Within r2SCAN shifted to the HSE06 gap, rhombohedral PmAg2PuO6 [R-3, no. 148] is found to have a n∞ of 2.49, an optical dielectric constant of 6.18, a refractive index at 589 nm of 2.87, a birefringence in the long-wavelength limit of 0.073, a birefringence Δn at 589 nm of 0.114 and a photon energy at which the direct absorption coefficient reaches 1 μm⁻¹ of 2.39 eV.
CuFeV4O12 [C2] was studied in HSE, where its calculated smallest direct gap equals 1.11 eV.
A (100)-oriented surface of orthorhombic Ni3Si2 [Cmcm, no. 63] was studied in RPBE, where its RPBE ΔE_ads(*H) equals -0.50 eV, its RPBE Ead(OH) equals -0.10 eV and its ΔE_H* − ΔE_OH* from RPBE equals -0.41 eV.
Within r2SCAN + SOC, monoclinic AgGaTeSe [Cc, no. 9] is found to have a valence-band split-off energy of 0.46 eV, a SOC-induced valence-band spin splitting of 19 meV, a spin-splitting coefficient αVB of 0.63 eV Å, a spin splitting ΔCB of 6 meV and a spin-splitting parameter α of the conduction band of 0.55 eV Å.
cubic Cu2CoSn [F-43m, no. 216] was studied in PBEsol+DMFT, where its long-time d-shell moment in the paramagnet (maximum over sites) equals 0.369 μB, its largest instantaneous d-electron local moment equals 1.382 μB and its quasiparticle mass renormalization equals 1.541.
rhombohedral V3Fe2Ga2 [R-3m, no. 166] was studied in r²SCAN, where its normalized volume derivative of the magnetic moment, (V/M)(dM/dV) equals 3.15 and its bulk modulus under hydrostatic loading equals 126 GPa.
amorphous Si79Sr21 oxynitride with 23% N was studied in a learned potential, where its density ρ equals 2.995 g/cm³, its number density equals 71.694 atoms/nm³ and its mean cation co-ordination number equals 4.608.
Within PET-MAD-S 1.6 (machine-learned potential), tetragonal ordered Hf0.5Ti0.5Rh3 [P4/mmm, no. 123] (biaxial ε∥ = +1.2%, (001) plane) is found to have an energy difference ΔE with respect to the unstrained lattice of 4.033 meV atom⁻¹ and an average in-plane stress (tensile positive) of 3.617 GPa.
kiddcreekite Cu6SnWS8 was studied in r²SCAN, where its m*_DOS (electrons) equals 0.23 m_e, its NC (300 K) equals 2.7e+18 cm^-3, its energy distance from the lowest conduction band to the next equals 0.59 eV, its hole effective mass mh* equals 1.1 m_e, its hole density-of-states effective mass equals 3.4 m_e and its effective density of states at the valence band edge at 300 K equals 1.6e+20 cm^-3.
tetragonal LaCu2Sb2O4Se2 [I4/mmm, no. 139] was studied in r2SCAN+rVV10, where its modulus of rigidity (G) equals 37.7 GPa, its Young's modulus equals 95.8 GPa, its lateral contraction ratio ν equals 0.27, its density ρ equals 6.65 g/cm³, its bulk modulus under hydrostatic loading equals 66.6 GPa and its universal anisotropy factor AU equals 0.82.
monoclinic Ba8PdSn2 [C2/m, no. 12] was studied in r²SCAN, where its N_5d(EF) of Ba in states/(eV·Ba atom) equals 0.68, its N_4d(EF) of Pd in states/(eV·Pd atom) equals 0.089, its N_5s(EF) of Sn in states/(eV·Sn atom) equals 0.012 and its N_5p(EF) of Sn in states/(eV·Sn atom) equals 0.20.
orthorhombic Pt2CoGe [Fmmm, no. 69] was studied in r²SCAN, where its DOS(EF) equals 0.22 per eV per atom.
Within r2SCAN + SOC, monoclinic RbBS3 [P2_1/c, no. 14] is found to have a SOC-induced valence-band spin splitting of 0.00 meV, a spin-splitting coefficient αVB of 0.00 eV Å, a spin splitting ΔCB of 0.00 meV and a spin-splitting parameter α of the conduction band of 0.00 eV Å.
Within r²SCAN, HfZrTiNi3PdAs4 [Pm] is found to have an average net Bader charge per Hf atom of 1.66 e, an average net Bader charge per Zr atom of 1.63 e, an average net Bader charge per Ti atom of 1.47 e, an average net Bader charge per Ni atom of -0.18 e, an average net Bader charge per Pd atom of -0.58 e and an average net Bader charge per As atom of -0.91 e.
a-Zr-Hf-O (cation ratio Zr:Hf = 59:41) was studied in r2SCAN+rVV10 (remark: a learned potential made the glass; this method failed its lab check; its conductivities tend to be low), where its thermal conductivity at 100 K from Allen-Feldman theory equals 0.447 W/(m·K), its thermal conductivity at 150 K from Allen-Feldman theory equals 0.636 W/(m·K), its thermal conductivity at 200 K from Allen-Feldman theory equals 0.776 W/(m·K), its thermal conductivity at 250 K from Allen-Feldman theory equals 0.875 W/(m·K), its thermal conductivity at 400 K from Allen-Feldman theory equals 1.03 W/(m·K) and its thermal conductivity at 500 K from Allen-Feldman theory equals 1.08 W/(m·K).
Within GGA-PBEsol, Li2CdSn [F-43m] is found to have a B0 of 43 GPa.